First-principles data

zinc tetraphosphide in P4₁2₁2, tetragonal was studied in r²SCAN with HSE06 band edges, where its p-type pinning energy E_pin(p) − E_VBM equals -0.07 eV and its depth of the n-type pinning level below E_C equals 0.50 eV. AgBiP2S6 in P-1 was studied in r²SCAN+rVV10 with HSE06 band edges, where its p-type pinning energy E_pin(p) − E_VBM equals 0.38 eV and its depth of the n-type pinning level below E_C equals 0.34 eV. Within r²SCAN with HSE06 band edges, BaSi2P2 in P42mc is found to have a p-type pinning energy E_pin(p) − E_VBM of -0.52 eV and a depth of the n-type pinning level below E_C of 0.06 eV. Within r²SCAN with HSE06 band edges, YP5O14 in C2/c (remark: only lower bounds) is found to have a p-type pinning energy E_pin(p) − E_VBM of 0.50 eV and a depth of the n-type pinning level below E_C of 2.09 eV. Within r²SCAN+rVV10 with HSE06 band edges, Ag₃NbS₄ in P4̄3m, cubic is found to have a p-type pinning energy E_pin(p) − E_VBM of 0.20 eV and a depth of the n-type pinning level below E_C of 0.86 eV. ordered Hf₀.₇₅Zr₀.₂₅O₂ in P1, triclinic was studied in r²SCAN with HSE06 band edges (remark: only lower bounds), where its p-type pinning energy E_pin(p) − E_VBM equals 0.97 eV and its depth of the n-type pinning level below E_C equals 0.26 eV.